Computed values

| crystal | symmetry | method | result |
|---|---|---|---|
| CePa4O10 | I4/mmm | r2SCAN | plasma energy ħω_p 1.10 eV; root-mean-square Fermi velocity 1.09 ×10⁵ m/s; figure of merit ρ_0λ 48.5 ×10⁻¹⁶ Ω m²; minimum plasma frequency 0.59 eV; largest principal plasma frequency 1.29 eV; ρ_0λ along the best axis 37.0 ×10⁻¹⁶ Ω m² |
| Pd5AlTe | P4/mmm | r2SCAN | plasma energy ħω_p 3.37 eV; root-mean-square Fermi velocity 3.75 ×10⁵ m/s; figure of merit ρ_0λ 18.4 ×10⁻¹⁶ Ω m²; minimum plasma frequency 3.31 eV; largest principal plasma frequency 3.40 eV; ρ_0λ along the best axis 17.6 ×10⁻¹⁶ Ω m² |
| LaYPdAu | F-43m | r2SCAN | plasma energy ħω_p 5.01 eV; root-mean-square Fermi velocity 5.51 ×10⁵ m/s; figure of merit ρ_0λ 11.5 ×10⁻¹⁶ Ω m² |
| Ag8InGa4 | C2/m | r2SCAN | plasma energy ħω_p 6.14 eV; root-mean-square Fermi velocity 8.94 ×10⁵ m/s; figure of merit ρ_0λ 12.6 ×10⁻¹⁶ Ω m²; minimum plasma frequency 5.55 eV; largest principal plasma frequency 6.47 eV; ρ_0λ along the best axis 11.7 ×10⁻¹⁶ Ω m² |
| SrPt2InGe | P4/nmm | r2SCAN | plasma energy ħω_p 4.99 eV; root-mean-square Fermi velocity 6.32 ×10⁵ m/s; figure of merit ρ_0λ 13.0 ×10⁻¹⁶ Ω m²; minimum plasma frequency 4.40 eV; largest principal plasma frequency 5.26 eV; ρ_0λ along the best axis 11.3 ×10⁻¹⁶ Ω m² |
| ZrNiZn4 | Pmma | r2SCAN | plasma energy ħω_p 3.70 eV; root-mean-square Fermi velocity 4.15 ×10⁵ m/s; figure of merit ρ_0λ 16.0 ×10⁻¹⁶ Ω m²; minimum plasma frequency 2.96 eV; largest principal plasma frequency 4.42 eV; ρ_0λ along the best axis 11.8 ×10⁻¹⁶ Ω m² |
| Rb3NaCa2F9 | P-3m1 | r2SCAN | plasma energy ħω_p 0.78 eV; root-mean-square Fermi velocity 0.66 ×10⁵ m/s; figure of merit ρ_0λ 56.9 ×10⁻¹⁶ Ω m²; minimum plasma frequency 0.49 eV; largest principal plasma frequency 0.89 eV; ρ_0λ along the best axis 44.9 ×10⁻¹⁶ Ω m² |
| CsTlSb | P-1 | r²SCAN+rVV10 | plasma energy ħω_p 0.33 eV; root-mean-square Fermi velocity 3.00 ×10⁵ m/s; minimum plasma frequency 0.16 eV; largest principal plasma frequency 0.52 eV; ρ_0λ along the best axis 689 ×10⁻¹⁶ Ω m² |
| La2MgAg | P4/mmm | r2SCAN | plasma energy ħω_p 3.56 eV; root-mean-square Fermi velocity 4.24 ×10⁵ m/s; figure of merit ρ_0λ 19.8 ×10⁻¹⁶ Ω m²; minimum plasma frequency 3.53 eV; largest principal plasma frequency 3.62 eV; ρ_0λ along the best axis 18.4 ×10⁻¹⁶ Ω m² |
| HfZr3Sn2C2 | P3m1 | r2SCAN | plasma energy ħω_p 4.77 eV; root-mean-square Fermi velocity 6.27 ×10⁵ m/s; figure of merit ρ_0λ 15.2 ×10⁻¹⁶ Ω m²; minimum plasma frequency 3.01 eV; largest principal plasma frequency 5.44 eV; ρ_0λ along the best axis 12.2 ×10⁻¹⁶ Ω m² |
| Y5RhAu2 | Pbam | r2SCAN | plasma energy ħω_p 2.13 eV; root-mean-square Fermi velocity 2.31 ×10⁵ m/s; figure of merit ρ_0λ 28.5 ×10⁻¹⁶ Ω m²; minimum plasma frequency 1.62 eV; largest principal plasma frequency 2.76 eV; ρ_0λ along the best axis 21.1 ×10⁻¹⁶ Ω m² |
| Rh3PtZn4 | P4/mmm | r2SCAN | plasma energy ħω_p 6.00 eV; root-mean-square Fermi velocity 7.27 ×10⁵ m/s; figure of merit ρ_0λ 10.3 ×10⁻¹⁶ Ω m²; minimum plasma frequency 4.87 eV; largest principal plasma frequency 6.49 eV; ρ_0λ along the best axis 8.71 ×10⁻¹⁶ Ω m² |
| YTiN2 | R-3m | r2SCAN | plasma energy ħω_p 5.30 eV; root-mean-square Fermi velocity 6.24 ×10⁵ m/s; figure of merit ρ_0λ 11.3 ×10⁻¹⁶ Ω m²; minimum plasma frequency 5.12 eV; largest principal plasma frequency 5.64 eV; ρ_0λ along the best axis 9.84 ×10⁻¹⁶ Ω m² |
| La4Bi3As | Cmmm | r²SCAN+rVV10 | plasma energy ħω_p 0.92 eV; root-mean-square Fermi velocity 3.76 ×10⁵ m/s; figure of merit ρ_0λ 236 ×10⁻¹⁶ Ω m²; minimum plasma frequency 0.85 eV; largest principal plasma frequency 1.01 eV; ρ_0λ along the best axis 198 ×10⁻¹⁶ Ω m² |
| Ni19Si12 | C2 | r2SCAN | plasma energy ħω_p 2.92 eV; root-mean-square Fermi velocity 2.74 ×10⁵ m/s; figure of merit ρ_0λ 17.6 ×10⁻¹⁶ Ω m²; minimum plasma frequency 2.52 eV; largest principal plasma frequency 3.14 eV; ρ_0λ along the best axis 16.0 ×10⁻¹⁶ Ω m² |
| BaPtCu2 | R3m | r2SCAN | plasma energy ħω_p 4.77 eV; root-mean-square Fermi velocity 6.48 ×10⁵ m/s; figure of merit ρ_0λ 14.9 ×10⁻¹⁶ Ω m²; minimum plasma frequency 2.93 eV; largest principal plasma frequency 5.46 eV; ρ_0λ along the best axis 11.6 ×10⁻¹⁶ Ω m² |
| Sc6Cu2In | Immm | r2SCAN | plasma energy ħω_p 1.28 eV; root-mean-square Fermi velocity 1.48 ×10⁵ m/s; figure of merit ρ_0λ 49.0 ×10⁻¹⁶ Ω m²; minimum plasma frequency 1.17 eV; largest principal plasma frequency 1.46 eV; ρ_0λ along the best axis 41.3 ×10⁻¹⁶ Ω m² |
| Mg2Ag5Ga | Pbam | r2SCAN | plasma energy ħω_p 7.19 eV; root-mean-square Fermi velocity 11.3 ×10⁵ m/s; figure of merit ρ_0λ 11.2 ×10⁻¹⁶ Ω m²; minimum plasma frequency 7.07 eV; largest principal plasma frequency 7.39 eV; ρ_0λ along the best axis 10.7 ×10⁻¹⁶ Ω m² |
| Zr6MnAg | I4/mmm | r2SCAN | plasma energy ħω_p 3.10 eV; root-mean-square Fermi velocity 2.91 ×10⁵ m/s; figure of merit ρ_0λ 16.1 ×10⁻¹⁶ Ω m²; minimum plasma frequency 2.50 eV; largest principal plasma frequency 3.37 eV; ρ_0λ along the best axis 13.5 ×10⁻¹⁶ Ω m² |
| Ba3SrNi | Pm-3m | r2SCAN | plasma energy ħω_p 2.54 eV; root-mean-square Fermi velocity 4.07 ×10⁵ m/s; figure of merit ρ_0λ 32.0 ×10⁻¹⁶ Ω m² |
| Mg2NiRhGe2 | Ibam | r2SCAN | plasma energy ħω_p 4.06 eV; root-mean-square Fermi velocity 4.43 ×10⁵ m/s; figure of merit ρ_0λ 14.7 ×10⁻¹⁶ Ω m²; minimum plasma frequency 3.69 eV; largest principal plasma frequency 4.35 eV; ρ_0λ along the best axis 13.3 ×10⁻¹⁶ Ω m² |
| Sr6P2ON | C2/m | r²SCAN+rVV10 | plasma energy ħω_p 2.62 eV; root-mean-square Fermi velocity 5.00 ×10⁵ m/s; figure of merit ρ_0λ 36.0 ×10⁻¹⁶ Ω m²; minimum plasma frequency 2.50 eV; largest principal plasma frequency 2.73 eV; ρ_0λ along the best axis 34.0 ×10⁻¹⁶ Ω m² |
| Fe3CoAs8 | P2/m | r2SCAN | plasma energy ħω_p 1.97 eV; root-mean-square Fermi velocity 4.41 ×10⁵ m/s; figure of merit ρ_0λ 61.7 ×10⁻¹⁶ Ω m²; minimum plasma frequency 0.78 eV; largest principal plasma frequency 2.96 eV; ρ_0λ along the best axis 30.3 ×10⁻¹⁶ Ω m² |
| ScPdAs | P63mc | r2SCAN | plasma energy ħω_p 0.34 eV; root-mean-square Fermi velocity 2.31 ×10⁵ m/s; minimum plasma frequency 0.28 eV; largest principal plasma frequency 0.37 eV |